Simulation summary

crystal	functional	unit cell volume (hexagonal axes) [Å³]	number of formula units Z
boron subarsenide (B$_{6}$As)	LDA	375.4	6